DFT results

r2SCAN+rVV10 predicts that melt-quenched amorphous 61ZrO$_{2}$-39HfO$_{2}$ (mol%) (remark: a learned potential made the glass) has a mean Born effective charge (BEC) on hafnium atoms of 5.06 e, a mean Born effective charge (BEC) on oxygen atoms of -2.55 e and a mean Born effective charge (BEC) on zirconium atoms of 5.15 e.
r2SCAN+rVV10 predicts that melt-quenched amorphous 84SiO$_{2}$-16TiO$_{2}$ (mol%) (remark: a learned potential made the glass) has a mean Born effective charge (BEC) on oxygen atoms of -1.71 e, a mean Born effective charge (BEC) on silicon atoms of 3.36 e and a mean Born effective charge (BEC) on titanium atoms of 3.74 e.
r2SCAN+rVV10 gives melt-quenched amorphous 50Al$_{2}$O$_{3}$-31.8Sc$_{2}$O$_{3}$-18.2SiO$_{2}$ (mol%) (remark: a learned potential made the glass) a mean Born effective charge (BEC) on aluminum atoms of 2.78 e, a mean Born effective charge (BEC) on oxygen atoms of -2.00 e, a mean Born effective charge (BEC) on scandium atoms of 3.53 e and a mean Born effective charge (BEC) on silicon atoms of 3.28 e.
r2SCAN+rVV10 predicts that melt-quenched amorphous Si$_{0.64}$B$_{0.29}$Al$_{0.07}$O$_{0.496}$N$_{0.882}$ (remark: a learned potential made the glass) has a mean Born effective charge (BEC) on aluminum atoms of 2.79 e, a mean Born effective charge (BEC) on boron atoms of 2.07 e, a mean Born effective charge (BEC) on nitrogen atoms of -2.20 e, a mean Born effective charge (BEC) on oxygen atoms of -1.88 e and a mean Born effective charge (BEC) on silicon atoms of 3.25 e.
r2SCAN+rVV10 predicts that amorphous Si94P6 oxide (remark: a learned potential made the glass) has a mean Born effective charge (BEC) on oxygen atoms of -1.58 e, a mean Born effective charge (BEC) on phosphorus atoms of 3.28 e and a mean Born effective charge (BEC) on silicon atoms of 3.21 e.
r2SCAN+rVV10 gives melt-quenched amorphous 71.8SnO$_{2}$-25Al$_{2}$O$_{3}$-3.2In$_{2}$O$_{3}$ (mol%) (remark: a learned potential made the glass) a mean Born effective charge (BEC) on aluminum atoms of 2.93 e, a mean Born effective charge (BEC) on indium atoms of 3.32 e, a mean Born effective charge (BEC) on oxygen atoms of -2.01 e and a mean Born effective charge (BEC) on tin atoms of 4.04 e.